First-principles data

Au8Pt (space group I4/mmm, #139); DFT (r2SCAN); cell volume (18 atoms): 310.1 Å³
Ta4N5 (space group I4/m, #87); DFT (PBEsol); unit cell volume: 198.7 Å³; number of formula units Z: 2
MgSc5Cu6 (space group Immm); PET-OMat-S (machine-learned potential); conventional cell volume: 407.1 Å³; number of formula units Z: 2
Sc3AlN4 (space group Pmmm); PET-OMAD-S (machine-learned potential); unit-cell volume: 168.1 Å³; number of atoms in the cell: 16; volume per atom: 10.50 Å³
RbLaC2O6 (space group R-3m, #166); DFT (r2SCAN); unit cell volume (hexagonal axes): 489.0 Å³; number of atoms in the cell: 30
Mo2TaC3 (space group P-6m2, #187); DFT (PBE); unit cell volume: 129.7 Å³; number of atoms in the cell: 12
hcp silver (space group P63/mmc, #194); SevenNet-0 (machine-learned potential); cell volume (2 atoms): 36.19 Å³
stishovite (silica); DFT (r2SCAN); cell volume: 46.74 Å³; number of atoms in the cell: 6
Cu2SiP2 (space group I-42d, #122); hybrid DFT (HSE06); conventional cell volume (20 atoms): 317.8 Å³; volume per atom: 15.89 Å³
GaZn3Cu4 (space group Im-3m, #229); DFT (r2SCAN); unit cell volume: 201.0 Å³; number of formula units Z: 2
Al8Sb7P (space group F-43m, #216); hybrid DFT (HSE06); unit cell volume: 1800 Å³; number of atoms in the cell: 64; volume per atom: 28.12 Å³
elpasolite ScKCs2Cl6; DFT (PBEsol); volume of the unit cell: 1266 Å³; number of atoms in the cell: 40; volume per atom: 31.65 Å³
InGa2AlO6 (space group R3); WC; conventional cell volume (hexagonal axes): 306.1 Å³; number of formula units Z: 3
Zn2GeS4 (space group I-4, #82); DFT (r2SCAN); unit cell volume (Z = 2): 289.2 Å³
Sr2MgPd4Sb3 (space group P-4m2); PET-MAD-S 1.6 (machine-learned potential); unit cell volume: 227.5 Å³; number of atoms in the cell: 10; volume per atom: 22.75 Å³
Zn3Mg2SSe4 (space group R3m, #160); DFT (PBEsol); volume of the unit cell (hexagonal axes): 693.2 Å³; number of atoms in the cell: 30; volume per atom: 23.11 Å³
AlGa2InP4 (space group Pm, #6); DFT (PBEsol); cell volume: 171.6 Å³; number of atoms in the cell: 8
NaLiTe (space group Pnma); DFT (PBEsol); unit cell volume (Z = 4): 286.8 Å³
SnY2Cl8 (space group C2/m, #12); r2SCAN+rVV10; unit-cell volume: 562.3 Å³; number of formula units Z: 2
SnAuNi2 (space group Fm-3m, #225); SevenNet-l3i5 (machine-learned potential); unit cell volume (Z = 4): 237.8 Å³
Hf3Si3N8 (space group C2, #5); DFT (PBEsol); unit cell volume (28 atoms): 324.5 Å³
Pt2Mo-type Ni2Mo; OFR2; unit-cell volume (6 atoms): 71.52 Å³
Hf3S2Se3Te (space group Cm, #8); HSE06+D3; unit cell volume: 465.0 Å³; number of formula units Z: 2
AgBiSCl2 (space group Cmcm); DFT-LDA; cell volume (20 atoms): 449.9 Å³; volume per atom: 22.50 Å³
Sn2OsNiNb2 (space group I-42d, #122); DFT (r2SCAN); conventional cell volume: 454.8 Å³; number of formula units Z: 4
SbAl (space group I41/amd, #141); DFT (PBE); unit cell volume (8 atoms): 186.5 Å³; volume per atom: 23.32 Å³
β-K2SO4-type cesium selenate (space group Pnma, #62); DFT (r2SCAN); unit-cell volume (Z = 4): 611.8 Å³
Mn3Ni5 (space group I4/mmm, #139); DFT (r2SCAN); conventional cell volume: 189.3 Å³; number of atoms in the cell: 16
WV2Bi2Cs2O12 (space group C2/c, #15); DFT (PBEsol); volume of the unit cell: 1356 Å³; number of formula units Z: 4; volume per atom: 17.84 Å³
Pd3CdO4 (space group Pm-3n, #223); DFT (PBE); unit-cell volume (Z = 2): 197.0 Å³; volume per atom: 12.31 Å³
Nb4IrB4 (space group C2/m); DFT (PBE); cell volume V: 213.5 Å³; number of formula units Z: 2; volume per atom: 11.86 Å³
AlTa (space group P63/mmc, #194); DFT (r2SCAN); cell volume V: 68.19 Å³; number of formula units Z: 2